Computed values

Q: What does r2SCAN meta-GGA give for SrLa2P2N6 in P-1?
A: The m_h* (19° from b) is 0.60 m_0, the hole effective mass along a direction 14° from [1−1−1] is 1.8 m_0 and the hole effective mass along a direction 14° from [111] is 14 m_0.